Calculated properties

* C3H3N3O2 in P21/c: r²SCAN+rVV10 isochoric specific heat capacity (298 K) 0.969 kJ/(kg K)
* BaSe4Tm2 in #62: r²SCAN+rVV10 isochoric specific heat capacity (298 K) 0.214 kJ/(kg K)
* Ge3N4 in P31c: r²SCAN isochoric specific heat capacity (298 K) 0.417 kJ/(kg K)
* As4MgSi2Zn in #82: r²SCAN isochoric specific heat capacity (298 K) 0.399 kJ/(kg K)